DFT-r2SCAN gives Co₂SrO₃ (Cmmm) a volume of the unit cell of 156.6 Å³, a number of formula units Z of 2 and a volume per atom of 13.05 Å³. r2SCAN+rVV10 predicts that Ni4Al3Ge (Im-3m) has a volume of the unit cell of 187.4 Å³ and a number of formula units Z of 2. r2SCAN+rVV10 predicts that AlCu₂Pt (P4/mmm) has a volume of the unit cell (4 atoms) of 51.61 Å³. PET-MAD-S 1.6 (machine-learned potential) predicts that PdKCsH₄ (I-4m2) has a volume of the unit cell of 309.3 Å³ and a number of atoms in the cell of 14. DFT-r2SCAN gives Ni₂DyGe₂ (I4/mmm) a volume of the unit cell of 160.6 Å³, a number of formula units Z of 2 and a volume per atom of 16.06 Å³. DFT-r2SCAN gives RhFeV₂ (Pmma) a volume of the unit cell of 106.2 Å³ and a number of formula units Z of 2. DFT-r2SCAN gives GaZn₄Zr₅ (P4/mmm) a volume of the unit cell (Z = 1) of 184.5 Å³ and a volume per atom of 18.45 Å³. BEEF-vdW predicts that SnZr₃H (Pm-3m) has a volume of the unit cell (5 atoms) of 90.72 Å³.